crystal & space group & system & theory & heat-carrier mean free path (median) [nm] & median heat-carrier speed [km/s] & median lifetime of the phonons responsible for heat conduction [ps] \\
\hline
CaHfV2O8 & I-4m2 & at 300 K & r2SCAN & 19 & 3.0 & 5.0 \\
nickel(II) pyrovanadate & No. 14 & at 300 K & r²SCAN+U & 71 & 3.4 & 15 \\
Ba3 In1 O6 Rh1 & No. 167 & at 600 K & r2SCAN & 13 & 2.6 & 4.7 \\
ordered Sr$_{2}$CuW$_{0.5}$Mo$_{0.5}$O$_{6}$ & No. 83 & at 300 K & r2SCAN & 8.6 & 2.5 & 3.4 \\
As1 Cs2 Na1 O4 & No. 11 & at 300 K & r2SCAN & 13 & 1.8 & 6.5 \\
Te4 V5 & No. 12 & at 600 K & r2SCAN & 28 & 2.3 & 11 \\
Bi2 I1 O4 Pr1 & No. 123 & at 300 K & r2SCAN & 17 & 1.9 & 11 \\
ordered CaZr$_{0.5}$Ti$_{0.5}$O$_{3}$ & No. 14 & at 600 K & r2SCAN & 6.9 & 3.6 & 1.6 \\
indium mononitride & No. 216 & at 600 K & r2SCAN & 96 & 3.1 & 25 \\
dizinc titanate & No. 227 & at 600 K & r2SCAN & 27 & 3.5 & 5.2 \\
Mo2Ga2C & P63/mmc & at 600 K & r2SCAN & 9.1 & 2.6 & 3.8 \\
TmNbO4 & C2/c & at 300 K & r2SCAN & 21 & 2.9 & 6.0 \\